{"compound": "V3Sb(100) (Pm-3n)/SrPd2(100) (Fd-3m) interface", "method": "r2SCAN+rVV10", "work of separation [J/m²]": 2.78, "shortest distance across [Å]": 2.32, "contact potential [eV]": -0.31}
{"compound": "GeIn2PdSr", "space_group": "I4mm", "method": "r2SCAN", "mean interband ε2 from 800 to 2500 nm": 13}
{"compound": "Sb2Si2Te", "space_group": "Cmc21", "method": "r2SCAN+rVV10", "volume [Å³ per atom]": 29}
{"compound": "Hf2Y", "space_group": "R-3m", "method": "PBEsol", "lowest optical phonon at the zone centre (negative if imaginary) [cm⁻¹]": 70.18, "resistivity from phonons at 300 K (in the basal plane) [μΩ cm]": 63.98, "resistivity from phonons at 300 K (along c) [μΩ cm]": 73.59, "electron-phonon coupling constant λ": 0.815, "electrons' mean free path at 300 K [nm]": 2.060}
{"compound": "AlNOZn", "space_group": "P3m1", "system": "temperature: 300, grain: 20", "method": "HSE06", "lattice thermal conductivity along c at 300 K by the Boltzmann equation in HSE06 [W/(m K)]": 49.87}
{"compound": "Ba2YFe3O8", "space_group": "P4/mmm", "method": "r2SCAN+U", "gap slope with pressure [meV/GPa]": -40.4, "calculated gap slope with log volume [eV]": 5.63, "calculated least direct gap slope with log volume [eV]": 4.45, "log moment slope with log volume": 0.12, "hydrostatic bulk modulus [GPa]": 139}
{"compound": "AgF8Hg2Sr", "space_group": "I-4m2", "method": "r2SCAN", "sizes of spin moments (with spin-orbit coupling, Ag) [μB]": 0.50, "net spin moment (with spin-orbit coupling) [μB per formula unit]": 0.92}
{"compound": "F8SrY2 (001) surface", "space_group": "C2", "system": "5.1 Å thick", "method": "HSE06", "surface energy [J/m²]": 0.4}
{"compound": "Li5NiTi2", "space_group": "I4/mmm", "method": "MACE-MPA-0 (machine-learned potential)", "volume [Å³ per atom]": 16}
{"compound": "arsenolamprite (As)", "system": "electrons", "method": "HSE06 with spin–orbit coupling", "highest power factor over relaxation time (300 K) [×10¹⁰ W/(m K² s)]": 12, "highest power factor over relaxation time (600 K) [×10¹⁰ W/(m K² s)]": 36, "highest power factor over relaxation time (900 K) [×10¹⁰ W/(m K² s)]": 65}
{"compound": "RbF(100) (Fm-3m) grown on BaSnO3(100) (Pm-3m)", "method": "r2SCAN+rVV10 with HSE06 band edges", "valence offset (film less substrate) [eV]": -2.70, "conduction offset (film less substrate) [eV]": 2.46}
{"compound": "As2Cd", "space_group": "I4122", "system": "palladium substituting for cadmium, 1/16 substitution", "method": "HSE06", "substitution energy [eV]": 0.7}
{"compound": "fluorite-type Cl2Sr", "space_group": "Fm-3m", "system": "under biaxial strain of -3% in the (001) plane", "method": "PBEsol", "remark": "without LO-TO splitting", "highest zone-center phonon frequency [cm⁻¹]": 203}
{"compound": "BNi2", "space_group": "C2/m", "method": "r2SCAN", "resistivity times mean free path along worst axis [×10⁻¹⁶ Ω m²]": 17.3}
{"compound": "CoMnNi2", "space_group": "C2/m", "method": "rVV10", "density of states within about 0.2 eV of the Fermi level [states/eV per atom]": 1.417, "mean Fermi velocity [10⁵ m/s]": 2.274, "spin polarisation near the Fermi level [%]": -0.55, "largest spin moment on one atom [μB]": 2.439}
{"compound": "AlCaIr2Ti", "space_group": "I-4m2", "method": "r2SCAN", "unscreened plasma energy of free electrons [eV]": 3.38, "least unscreened plasma energy over polarisations [eV]": 3.33, "lowest plasmon [eV]": 14.75, "sunlight absorbed by an opaque piece [%]": 48, "daylight through a 10 nm film [%]": 26, "width of hyperbolic range [eV]": 0.00}
{"compound": "Cd2EuSb2", "space_group": "P-3m1", "method": "PBEsol", "formation energy [eV per atom]": -0.5}
{"compound": "ErI6Pu", "space_group": "R-3", "method": "HSE06", "remark": "4f levels left out", "calculated band gap [eV]": 2.5}
{"compound": "AsGe2Hg2P3", "space_group": "C2", "method": "HSE06+D3", "net magnetic moment [μB per atom]": 0.0}
{"compound": "NaBH4", "space_group": "Pnma", "experiment": "NaBH4 (Fm-3m): refractive index = 1.547 (at 589 nm)", "method": "r2SCAN shifted to the HSE06 gap", "refractive index at 589 nm (along a)": 1.58, "refractive index at 589 nm (along b)": 1.59, "refractive index at 589 nm (along c)": 1.58}
{"compound": "Bi2O7Ti2", "space_group": "Ima2", "experiment": "Bi2O7Ti2 (Fd-3m): band gap = 2.9 eV (powder)", "method": "DD-r2SCANH with spin-orbit coupling", "calculated band gap [eV]": 3.8}
{"compound": "Cu2ZnSiSe3S", "space_group": "Pmn21", "system": "random alloy", "method": "r2SCAN", "mixing energy [meV/atom]": 6.1, "interaction parameter [eV per shared site]": 0.065, "density [g/cm³]": 5.01, "volume above Vegard's law [%]": -0.1}
{"compound": "Bi3S18SbSi6", "space_group": "P3", "method": "LDA", "remark": "doubtful: it includes the strain energy of another functional's geometry", "energy of mixing from Bi2Si3S9 and Sb2Si3S9 in the P63/m structure [meV/atom]": 0.946}
{"compound": "CaIr2Al4", "space_group": "Pnma", "method": "r2SCAN", "states at the Fermi level per eV per atom of its element (Ca 3d)": 0.45, "states at the Fermi level per eV per atom of its element (Ir 5d)": 0.43, "states at the Fermi level per eV per atom of its element (Al 3p)": 0.40}